{"formula": "Ta3Rh2Pt3", "sg": "Immm", "xc": "r2SCAN", "rigidity modulus [GPa]": 113, "Young's modulus of elasticity [GPa]": 296, "Poisson's ratio ν": 0.31, "calculated density [g/cc]": 17.8, "modulus of hydrostatic compression [GPa]": 262, "universal anisotropy index A^U": 0.52}
{"formula": "Ba4ZnIn", "sg": "P4/mmm, No. 123", "xc": "r2SCAN+rVV10", "rigidity modulus [GPa]": 9.4, "Young's modulus of elasticity [GPa]": 23.5, "Poisson's ratio ν": 0.25, "calculated density [g/cc]": 4.50, "modulus of hydrostatic compression [GPa]": 15.2, "universal anisotropy index A^U": 0.42}
{"formula": "YNi2Ga5", "sg": "Immm, No. 71", "xc": "r2SCAN", "rigidity modulus [GPa]": 52.9, "Young's modulus of elasticity [GPa]": 137, "Poisson's ratio ν": 0.29, "calculated density [g/cc]": 7.22, "modulus of hydrostatic compression [GPa]": 108, "universal anisotropy index A^U": 0.24}
{"formula": "MgRuGa", "sg": "Cmcm, No. 63", "xc": "r2SCAN", "rigidity modulus [GPa]": 57.1, "Young's modulus of elasticity [GPa]": 136, "Poisson's ratio ν": 0.20, "calculated density [g/cc]": 6.88, "modulus of hydrostatic compression [GPa]": 62.8, "universal anisotropy index A^U": 1.7}
{"formula": "Fe6Ga2B", "sg": "P-62m, No. 189", "xc": "r2SCAN", "rigidity modulus [GPa]": 79, "Young's modulus of elasticity [GPa]": 204}
{"formula": "YPdIn", "sg": "P-62m", "xc": "r2SCAN", "rigidity modulus [GPa]": 27.7, "Young's modulus of elasticity [GPa]": 75.6, "Poisson's ratio ν": 0.37, "calculated density [g/cc]": 7.89, "modulus of hydrostatic compression [GPa]": 93.5, "universal anisotropy index A^U": 1.6}
{"formula": "Sc2MnZn3", "sg": "P63/mmc", "xc": "r2SCAN", "rigidity modulus [GPa]": 54.7, "Young's modulus of elasticity [GPa]": 135, "Poisson's ratio ν": 0.24, "calculated density [g/cc]": 5.61, "modulus of hydrostatic compression [GPa]": 86.4, "universal anisotropy index A^U": 0.04}
{"formula": "Sc4Sb2N", "sg": "I4/mmm, No. 139", "xc": "r2SCAN", "rigidity modulus [GPa]": 47.4, "Young's modulus of elasticity [GPa]": 121, "Poisson's ratio ν": 0.28, "calculated density [g/cc]": 5.16, "modulus of hydrostatic compression [GPa]": 92.0, "universal anisotropy index A^U": 0.84}